[r2SCAN+DMFT at 600 K with a fixed double counting] MnFeAl (P4/nmm): relative DMFT spectral weight of the magnetic ions at the poorer gap edge (taken as 0 for no gap or a gap set by a wide band) = 0.00 %
[r2SCAN+DMFT at 600 K with a fixed double counting] TaWFe6 (R-3m, #166), double counting: fixed, bands: r2scan, kelvin: 600: relative DMFT spectral weight of the magnetic ions at the poorer gap edge (taken as 0 for no gap or a gap set by a wide band) = 0.00 %
[r2SCAN+DMFT at 600 K with a fixed double counting] Sc2Mn3Si (P63/mmc), double counting: fixed, bands: r2scan, kelvin: 600: relative DMFT spectral weight of the magnetic ions at the poorer gap edge (taken as 0 for no gap or a gap set by a wide band) = 0.00 %
[PBEsol+DMFT at 600 K with a fixed double counting] RbFeRh2O6 (R-3, #148), double counting: fixed, kelvin: 600: relative DMFT spectral weight of the magnetic ions at the poorer gap edge (taken as 0 for no gap or a gap set by a wide band) = 0.00 %
[r2SCAN+DMFT at 600 K with a fixed double counting] manganese monogermanide (MnGe) (P63/mmc, #194): relative DMFT spectral weight of the magnetic ions at the poorer gap edge (taken as 0 for no gap or a gap set by a wide band) = 0.00 %
[PBEsol+DMFT at 600 K with a fixed double counting] Mn6Fe7 (I4/mmm, #139), double counting: fixed, bands: pbesol, kelvin: 600: relative DMFT spectral weight of the magnetic ions at the poorer gap edge (taken as 0 for no gap or a gap set by a wide band) = 0.00 %, average long-lived magnetic moment of the Mn atoms from DMFT = 3.03 μB
[r2SCAN+DMFT at 600 K] Sr5Cu2O8 (I4/mmm, #139): relative DMFT spectral weight of the magnetic ions at the poorer gap edge (taken as 0 for no gap or a gap set by a wide band) = 0.00 %
[r2SCAN+DMFT at 600 K with a fixed double counting] AcCoNi4 (Cmmm), double counting: fixed, bands: r2scan, kelvin: 600: relative DMFT spectral weight of the magnetic ions at the poorer gap edge (taken as 0 for no gap or a gap set by a wide band) = 0.00 %